## yavapaiite-type BaSn(PO4)2, Al atom occupying a Sn lattice site, at the chemical potential limit most favorable to the defect
r2SCAN with HSE06 band edges results
remark: further charges may be stable
formation energy E_f of the defect with charge -1 for a Fermi level at the top of the valence band: 2.74 eV

## BaZn2Si2O7 [Cmcm], Ba vacancy, in the growth that favours it most
r2SCAN with HSE06 band edges results
remark: further charges may be stable
formation energy E_f of the defect with charge -1 for a Fermi level at the top of the valence band: 5.53 eV
formation energy E_f of the defect with charge -2 for a Fermi level at the top of the valence band: 7.42 eV

## KBaYSi2O7 [P21/c], Pr on Y's site, in the growth that favours it most
r2SCAN with HSE06 band edges results
formation energy E_f of the defect with charge +1 for a Fermi level at the top of the valence band: -0.71 eV
formation energy E_f of the defect with charge 0 for a Fermi level at the top of the valence band: 0.18 eV

## NZP-type SrZr4(PO4)6, Zr on the Sr site, at the chemical potential limit most favorable to the defect
r2SCAN with HSE06 band edges results
formation energy E_f of the defect with charge +2 for a Fermi level at the top of the valence band: -3.94 eV
formation energy E_f of the defect with charge +1 for a Fermi level at the top of the valence band: -0.47 eV
formation energy E_f of the defect with charge 0 for a Fermi level at the top of the valence band: 3.81 eV
formation energy E_f of the defect with charge -1 for a Fermi level at the top of the valence band: 9.68 eV

## calcite-type MgCO3, interstitial H atom, at the chemical potential limit most favorable to the defect
r2SCAN with HSE06 band edges results
formation energy E_f of the defect with charge +1 for a Fermi level at the top of the valence band: -1.40 eV
formation energy E_f of the defect with charge -1 for a Fermi level at the top of the valence band: 6.41 eV

## triclinic WO3 [P-1], O self-interstitial, at the chemical potential limit most favorable to the defect
r2SCAN with HSE06 band edges results
formation energy E_f of the defect with charge +2 for a Fermi level at the top of the valence band: -0.28 eV
formation energy E_f of the defect with charge 0 for a Fermi level at the top of the valence band: 2.87 eV
formation energy E_f of the defect with charge -1 for a Fermi level at the top of the valence band: 5.70 eV
formation energy E_f of the defect with charge -2 for a Fermi level at the top of the valence band: 7.83 eV

## Cu2CdGeTe2S2 [C2], Li atom occupying a Cd lattice site, at the chemical potential limit most favorable to the defect
r2SCAN with HSE06 band edges results
formation energy E_f of the defect with charge 0 for a Fermi level at the top of the valence band: 0.68 eV
formation energy E_f of the defect with charge -1 for a Fermi level at the top of the valence band: 0.72 eV

## ScAlO3 perovskite, Al vacancy, at the chemical potential limit most favorable to the defect
r2SCAN with HSE06 band edges results
formation energy E_f of the defect with charge +3 for a Fermi level at the top of the valence band: 4.51 eV
formation energy E_f of the defect with charge +1 for a Fermi level at the top of the valence band: 5.18 eV
formation energy E_f of the defect with charge -1 for a Fermi level at the top of the valence band: 7.95 eV
formation energy E_f of the defect with charge -2 for a Fermi level at the top of the valence band: 8.67 eV
formation energy E_f of the defect with charge -3 for a Fermi level at the top of the valence band: 10.29 eV